compound	space group	method	Cv (T = 50 K) [J/(mol K)]	Cv (T = 100 K) [J/(mol K)]	Cv (T = 200 K) [J/(mol K)]	Cv (T = 298 K) [J/(mol K)]	Cv (T = 600 K) [J/(mol K)]	Cv (T = 1000 K) [J/(mol K)]
CaVF6	P-1	r2SCAN+U	40.0	85.6	140.8	165.6	189.6	196.0
Lu2Zr2O7	No. 12	r2SCAN	46	103	178	216	255	267
Ba4IrO6	R-3c	r2SCAN	67	133	208	239	264	271
Ag2Al2Se3S	No. 5	r2SCAN	71.2	120.8	166.4	182.4	195.2	197.6
Ca4PdO6	No. 167	r2SCAN	24	89	180	222	258	268
praseodymium oxysulfide (Pr2O2S)	No. 164	r2SCAN	21.0	55.0	93.0	108.0	120.0	123.0
C40 HfSn2	-	r2SCAN	33.6	59.1	70.2	72.6	74.4	74.7
CaScAlSiO6	P21/c	r2SCAN	15	58	129	171	222	238
K3GaO3	No. 12	r2SCAN	42.0	90.3	133.0	150.5	167.3	172.2
AgHg3SbO6	No. 167	r2SCAN	85	132	191	224	260	268
Ba2MgReN4	P21/m	r2SCAN	41.6	85.6	136.8	161.6	187.2	194.4
Na2H2P2O6·6H2O	No. 15	r2SCAN+rVV10	66	168	297	381	522	603
NaLi3GeO4	No. 88	r2SCAN	20.7	63.0	128.7	165.6	205.2	216.9
SrHgO2	No. 166	r2SCAN	29.6	52.0	75.2	85.2	95.2	98.0
double perovskite La2ZnIrO6	-	r2SCAN	41	100	173	206	237	245
Co21Sn2B6	No. 225	r2SCAN	99	316	536	621	693	713
Ca4VF10	No. 12	r2SCAN+U	38	146	279	326	362	369
ordered GaAs0.875P0.125	No. 216	r2SCAN	12.6	28.2	42.0	46.0	48.8	49.6
Mn5Ge2	Ibam	r2SCAN	44.8	109.9	153.3	164.5	172.2	173.6
Sr2ZnCoO2Se2	No. 156	r2SCAN	56.0	114.4	162.4	180.0	193.6	197.6
Sr2Ni(SeO3)3	No. 2	r2SCAN+U	70	154	244	292	346	363
Ag2ZnSnTe4	No. 121	r2SCAN+rVV10	102.4	160.0	188.0	194.4	198.4	199.2
AlWO4	Cmmm	r2SCAN+U	10.8	32.4	76.2	104.4	135.0	144.0
BaSrMnS3	No. 62	r2SCAN+rVV10	44.4	94.2	130.2	139.8	147.0	148.8